With r2SCAN, we obtain for Rh3SiZr2 (R-3m) a stiffness coefficient c11 of 363 GPa, a stiffness coefficient c12 of 116 GPa, a stiffness coefficient c13 of 133 GPa, a stiffness coefficient c33 of 358 GPa, a stiffness coefficient c44 of 56.6 GPa and a stiffness coefficient c14 of 0.7 GPa.